Computed values

PET-MAD-S 1.6 (machine-learned potential) gives La4CSeS2 (P2/m) a cell volume of 201.9 Å³ and a number of formula units Z of 1.

r²SCAN predicts that rock-salt ScBi (Fm-3m) has a cell volume (8 atoms) of 217.2 Å³.

HSE gives Rb2AgLuF6 (I4/m, #87) a cell volume (20 atoms) of 375.0 Å³ and a volume per atom of 18.75 Å³.

r²SCAN gives TiRh2Pt5 (Pbam, #55) a cell volume (Z = 2) of 236.8 Å³.